Calculated properties

| Crystal | Symmetry | Theory | HSE06-calculated migration energy E_m for 3D diffusion of H_i [eV] |
|---|---|---|---|
| double perovskite Ba2MgWO6 | Fm-3m | HSE06 (on a learned potential's structures, which DFT didn't relax again where its forces were small, with any size correction from that potential's own relaxations, and in HSE06's lattice) | 0.761 |